Formula	Symmetry	System	Method	Seebeck coefficient with 10²⁰ holes per cm³ at 600 K from the bands alone [μV/K]	Conductivity mass with 10²⁰ holes per cm³ at 600 K [mₑ]	Complexity factor with 10²⁰ holes per cm³ at 600 K	Peak power factor with holes at 600 K for 10 fs [μW/(cm K²)]	Peak power factor with holes at 600 K for 10 fs along the best axis [μW/(cm K²)]	Ratio of the best axis's peak power factor with holes at 600 K to the worst axis's at that doping
Ba2BiI	R-3m	temperature: 600, bands: hse06, doping: 20	Boltzmann transport at a constant relaxation time (r2SCAN's bands fitted to HSE06's, with spin-orbit coupling)	203	1.28	0.8	15.1	21.0	6.1